Calculated properties

tetragonal KTl2TaSe4 in I-42m, No. 121 was studied in PBEsol, where its volume of the unit cell (16 atoms) equals 484.5 Å³.
orthorhombic ZrSPo in Pnma, No. 62 was studied in HSE06+D3(BJ), where its cell volume equals 313.1 Å³ and its number of atoms in the cell equals 12.
Within r2SCAN, monoclinic SrPd(PO4)2 in C2/c, No. 15 is found to have a volume of the unit cell (Z = 4) of 609.6 Å³.
Within CHGNet 0.3.0 (machine-learned potential), monoclinic Mo2SiGe3 in Pm, No. 6 is found to have a unit cell volume (12 atoms) of 187.5 Å³.
Within PBE, trigonal CaZn2As2 in P-3m1, No. 164 is found to have a unit cell volume of 107.1 Å³ and a number of atoms in the cell of 5.
tetragonal Mg3Ag4Al in I4/mmm, No. 139 was studied in PET-MAD-S 1.6 (machine-learned potential), where its conventional cell volume equals 278.6 Å³, its number of atoms in the cell equals 16 and its volume per atom equals 17.41 Å³.
Within MACE-MPA-0 (machine-learned potential), tetragonal HoAgSe2 in I41/amd, No. 141 is found to have a conventional cell volume of 397.2 Å³ and a number of atoms in the cell of 16.
Within r2SCAN, hexagonal PdNb4S8 in P63/mmc, No. 194 is found to have a volume of the unit cell (26 atoms) of 480.5 Å³.
Within r2SCAN, orthorhombic Zr5Sn in Cmmm, No. 65 is found to have a unit cell volume of 272.6 Å³, a number of atoms in the cell of 12 and a volume per atom of 22.72 Å³.
PbZnTe2 in P63mc was studied in rVV10, where its cell volume V equals 274.3 Å³ and its number of atoms in the cell equals 8.
Ti2Ga2Al5 in I4/mmm was studied in r2SCAN, where its cell volume equals 572.0 Å³, its number of atoms in the cell equals 36 and its volume per atom equals 15.89 Å³.
trigonal SrIr2P2 in P3221, No. 154 was studied in r2SCAN, where its cell volume (Z = 3) equals 278.7 Å³ and its volume per atom equals 18.58 Å³.